Calculations on fcc Th with r²SCAN yield a density of 12.04 g/cm³, an energy above competing phases of -3 meV/atom, a cohesive energy of 5.94 eV/atom and a states at Fermi level of 1.16 per eV per atom. As measured, Th (Fm-3m) has a density of 11.66 g/cm³ (α) and a cohesive energy of 598 kJ/mol (0 K).
Calculations on Sn₆ZnTi (P3) with r²SCAN yield a density of 5.76 g/cm³, an energy above competing phases of 63 meV/atom, a cohesive energy of 3.26 eV/atom and a states at Fermi level of 0.14 per eV per atom.
Calculations on glassy Te₆₀Ge₂₃Se₁₇ with r2SCAN+rVV10 (remark: a learned potential made the glass) yield a density of 5.148 g/cm³, a Young's modulus of 18.245 GPa, a mean coordination of 2.543, a mean bond length of 2.627 Å and a formation energy of 0.010 eV/atom.
With r2SCAN+rVV10, we obtain for zircon-type CrTbO₄ a density of 5.78 g/cm³ and an energy above competing phases of 8 meV/atom.
Calculations on amorphous Sb28As7Se65 with r2SCAN+rVV10 (remark: a learned potential made the glass) yield a density of 5.018 g/cm³, a Young's modulus of 18.5 GPa, a mean bond length of 2.585 Å and a formation energy of -0.118 eV/atom.
Calculations on ZrGaAuO₄ (P1̄) with r²SCAN yield a density of 6.83 g/cm³, an energy above competing phases of 119 meV/atom and a cohesive energy of 5.58 eV/atom.
Calculations on glassy Se₆₃Ge₂₈Si₉ with a learned potential yield a density of 3.927 g/cm³, a number density of 32.571 atoms/nm³ and a mean coordination of 2.729.
Calculations on glassy Te₇₁Ge₁₉As₁₀ with r2SCAN+rVV10 (remark: a learned potential made the glass) yield a density of 5.380 g/cm³, a Young's modulus of 20.103 GPa, a mean coordination of 2.563, a mean bond length of 2.680 Å and a formation energy of 0.078 eV/atom.
Calculations on ScTm₃S₆ (F222) with r²SCAN yield a density of 5.17 g/cm³ and an energy above competing phases of 3 meV/atom.
Calculations on Cu₃AsSe₄ (Pc) with r²SCAN yield a density of 5.733 g/cm³, a mean distance to the nearest neighbour of 2.380 Å, a lattice constant a of 6.656 Å, a lattice constant b of 7.531 Å, a lattice constant c of 7.273 Å and a β of the conventional cell of 112.5 °. In the lab, Cu3AsSe4 (sphalerite) shows a density of 5.61 g/cm³ (experimental).
With r²SCAN, we obtain for Ga₄Pu (Imma) a density of 9.21 g/cm³, an energy above competing phases of 20 meV/atom, a cohesive energy of 3.30 eV/atom and a states at Fermi level of 0.47 per eV per atom.
With r²SCAN, we obtain for BiAuO2 (P21/m) a density of 10.37 g/cm³, an energy above competing phases of 49 meV/atom and a cohesive energy of 3.66 eV/atom.